First-principles data

DFT-HSE06 predicts that barium calcium cobalt oxide (BaCaCoO4) in P21/m has a theoretical band gap of 3.25 eV.
DFT-HSE06 gives PtPd2Au in C2/m a theoretical band gap of 0.00 eV.